First-principles data

PBEsol predicts that Sn2N2S [P63/mmc, no. 194] (remark: doubtful) has a volume of the unit cell of 149.1 Å³, a number of atoms in the cell of 10 and a volume per atom of 14.91 Å³.

GFN1-xTB (tight binding) gives NbTi3S8 [P-3m1, no. 164] (remark: doubtful: it relaxed to a cell whose proportions differ from the given one's by over 8%) a volume of the unit cell (Z = 1) of 198.8 Å³.

AM05 gives PbAg2O2 [C2/c, no. 15] a cell volume V of 345.7 Å³, a number of atoms in the cell of 20 and a volume per atom of 17.29 Å³.

r2SCAN gives PdGa2 [Fm-3m] a unit cell volume of 207.5 Å³, a number of formula units Z of 4 and a volume per atom of 17.29 Å³.

LDA gives CdPb5S5Se [P3m1, no. 156] a cell volume V of 288.6 Å³ and a number of atoms in the cell of 12.

r2SCAN gives Ga2Ag8Mg [C2/m, no. 12] a unit cell volume (Z = 2) of 375.3 Å³.

r2SCAN predicts that ordered Ge0.5Si4.5C [Pmm2, no. 25] has a unit cell volume of 198.6 Å³ and a number of atoms in the cell of 12.

HSE06 gives Cu2SiSe3 [Cmc21, no. 36] a cell volume V of 505.7 Å³ and a number of formula units Z of 4.

rVV10 gives fcc Ar a cell volume V of 136.5 Å³, a number of atoms in the cell of 4 and a volume per atom of 34.11 Å³.

PBEsol gives Pb3SSe2 [P-3m1] a unit-cell volume (Z = 1) of 164.1 Å³ and a volume per atom of 27.35 Å³.

r2SCAN gives Sn2Ti5H8 [I4/mmm, no. 139] a conventional cell volume of 306.3 Å³ and a number of formula units Z of 2.

PBEsol predicts that GeSiO4 [F-43m] has a unit cell volume of 454.5 Å³ and a number of formula units Z of 4.

r2SCAN predicts that Ga9Mg3O16 [P-4m2, no. 115] has a unit cell volume of 294.0 Å³, a number of atoms in the cell of 28 and a volume per atom of 10.50 Å³.

CHGNet 0.3.0 (machine-learned potential) gives Ti2ZrO6 [C2, no. 5] a cell volume V of 392.2 Å³ and a number of formula units Z of 2.

HSE06 predicts that ordered CsHgBrI0.5Cl1.5 [Pm, no. 6] (remark: doubtful: it relaxed to a cell whose proportions differ from the given one's by over 8%) has a unit-cell volume of 449.7 Å³, a number of atoms in the cell of 10 and a volume per atom of 44.97 Å³.

PBE predicts that AlScO3 [R3c, no. 161] has a unit cell volume (hexagonal axes, 30 atoms) of 301.5 Å³.

r2SCAN+rVV10 predicts that Na3Dy2TmTe6 [C2/m] has a volume of the conventional unit cell of 736.8 Å³ and a number of atoms in the cell of 24.

PET-OMat-S (machine-learned potential) gives Zr3TaGa2C2 [P-3m1] a unit-cell volume of 261.8 Å³, a number of formula units Z of 2 and a volume per atom of 16.37 Å³.

PET-OMat-S (machine-learned potential) gives zinc-blende AlAs [F-43m] a unit cell volume (Z = 4) of 188.4 Å³.

r2SCAN+D3 gives ZrNBr [Pmmn] a volume of the unit cell of 129.1 Å³, a number of atoms in the cell of 6 and a volume per atom of 21.51 Å³.

r2SCAN predicts that CrPO4 [Pnma, no. 62] has a cell volume (Z = 4) of 252.2 Å³.

PBEsol predicts that Zn5CdO6 [P31m, no. 157] has a unit cell volume (12 atoms) of 148.8 Å³.

r2SCAN gives Rh7Mg4As6 [Im-3m, no. 229] a unit cell volume (34 atoms) of 527.7 Å³.

r2SCAN gives PtNiMn2Sb2 [P-4m2, no. 115] a unit cell volume (Z = 1) of 111.2 Å³.

PBEsol gives ordered Ca3Sn0.5Ge0.5O [Fm-3m, no. 225] a cell volume of 846.6 Å³, a number of atoms in the cell of 40 and a volume per atom of 21.17 Å³.

PET-MAD-S 1.6 (machine-learned potential) predicts that Mo2Nb2CN3 [P3m1, no. 156] has a cell volume V (Z = 1) of 84.60 Å³.

r2SCAN predicts that Ca4EuO10B3 [Cm, no. 8] has a unit cell volume (36 atoms) of 451.8 Å³ and a volume per atom of 12.55 Å³.

PET-OMat-S (machine-learned potential) gives AlRh2Ir [P4/mmm, no. 123] a volume of the unit cell (Z = 1) of 56.04 Å³.

r2SCAN+rVV10 predicts that MnCoAsF [P21/c] has a cell volume (Z = 16) of 905.0 Å³ and a volume per atom of 14.14 Å³.

MACE-MPA-0 (machine-learned potential) predicts that Hf2V3Ag [R-3m] has a unit-cell volume (hexagonal axes, Z = 3) of 304.7 Å³.

r2SCAN+rVV10 predicts that InTlCl2 [Fm-3m, no. 225] has a unit cell volume (Z = 4) of 433.3 Å³.

r2SCAN predicts that BaInP [P4/nmm] has a unit cell volume (Z = 2) of 200.4 Å³ and a volume per atom of 33.40 Å³.